Zn$_3$Fe$_4$Mo$_6$O$_{24}$ in P-1, no. 2 / r2SCAN+U / formation energy relative to the convex hull 87 meV atom⁻¹ / density ρ 4.46 g/cm^3